1. Hf2TiNi2Rh2As4 in #6: r2SCAN meta-GGA elastic tensor component C11 232 GPa, elastic tensor component C12 114 GPa, elastic tensor component C13 106 GPa, elastic tensor component C22 229 GPa, elastic tensor component C23 124 GPa, elastic tensor component C33 262 GPa
2. La5PtAu2 in #55: r2SCAN meta-GGA La 5d PDOS per atom integrated over occupied states 2.2, La 5d-band center vs. E_F (occupied states) -1.78 eV, La 4f PDOS per atom integrated over occupied states 0.2, La 4f-band center vs. E_F (occupied states) -1.91 eV, Pt 5d PDOS per atom integrated over occupied states 8.7, Pt 5d-band center vs. E_F (occupied states) -4.05 eV